| Compound | Symmetry | Functional | Remark | ΔE_mix vs. Immm Sr3SiCl2 and Immm Pb3SiCl2 [meV atom⁻¹] |
|---|---|---|---|---|
| SrPb5Si2Cl4 | #12 | PET-MAD-S 1.6 (machine-learned potential) | doubtful: the cell and its end members may not have kept one structure | -86.03 |